Computed values

orthorhombic SmZn₂ in Imma
functional: DFT (r2SCAN)
mean Bader charge (Sm): 1.41 e
mean Bader charge (Zn): -0.70 e

La2In3SnTe6 in C2/m
functional: r²SCAN+rVV10
band centre from the Fermi level (filled shells, Te 5p): -2.44 eV

monoclinic AgVF₅ in C2/c
functional: r²SCAN+U
electrons per atom (filled shells, Ag 4d): 9.9
band centre from the valence band top (filled shells, Ag 4d): -0.81 eV
electrons per atom (filled shells, V 3d): 2.7
band centre from the valence band top (filled shells, V 3d): -4.45 eV
electrons per atom (filled shells, F 2p): 5.5
band centre from the valence band top (filled shells, F 2p): -4.64 eV

tetragonal FeGa₃ (iron trigallide) in P4₂/mnm
functional: r²SCAN shifted to the HSE06 gap
refractive index at 589 nm (across c): 4.83
refractive index at 589 nm (along c): 4.09

orthorhombic SrAu₂Bi₄ in Cmmm
functional: r²SCAN+rVV10
plasma frequency: 4.48 eV
rms Fermi velocity: 7.51 ×10⁵ m/s
resistivity times mean free path: 20.3 ×10⁻¹⁶ Ω m²
lowest plasma frequency: 3.48 eV
highest plasma frequency: 4.98 eV
resistivity times mean free path along best axis: 17.1 ×10⁻¹⁶ Ω m²

triclinic Ho₂CuGe₄O₁₂ in P-1, calculated at 300 K
functional: DFT (r2SCAN)
frequency below which heat is carried in 100 nm grains (50%): 65 cm-1
frequency below which heat is carried in 100 nm grains (90%): 244 cm-1

monoclinic Cu(IO₃)₂ (copper iodate) in P2₁
functional: r²SCAN+U
net moment: 0.00 μB/atom

rhombohedral ordered Ga₀.₅Al₀.₅F₃ in R-3, calculated at 300 K
functional: DFT (r2SCAN)
lattice thermal conductivity: 12 W/(m K)
isotopically pure lattice thermal conductivity: 12 W/(m K)
lattice thermal conductivity in 100 nm grains: 9.0 W/(m K)
lattice thermal diffusivity: 4.3 mm²/s
isochoric heat capacity: 2.90 MJ/(m³ K)
heat capacity weighted anharmonic linewidth percent of frequency: 1.5

ScCo2 in P63/mmc
functional: DFT (r2SCAN)
interband ε2 (3 eV): 15
interband ε2 (5 eV): 8.5

VTi2SiC4 in P3m1, -1.5% uniaxial strain along [11-20], other dimensions held
functional: HSE12s
calculated band gap: 0.00 eV

orthorhombic Y₂S₃ (yttrium sesquisulfide) in Pnma, phosphorus substituting for sulfur, 4c site at fractional coordinates (0.12, 0.25, 0.94), growth optimized for forming this defect
functional: r²SCAN with HSE06 band edges
remark: further charges may be stable
formation energy with Fermi level at valence band top (charge +3): -1.00 eV
formation energy with Fermi level at valence band top (charge +2): -0.20 eV
formation energy with Fermi level at valence band top (charge +1): 0.01 eV
formation energy with Fermi level at valence band top (charge -1): 2.39 eV

orthorhombic Ca₇Ga₃N₂ in Cmmm
functional: DFT (r2SCAN)
nearest neighbours (Ca–N): 2.31 Å
nearest neighbours (Ga–Ga): 2.90 Å
nearest neighbours (Ca–Ga): 3.16 Å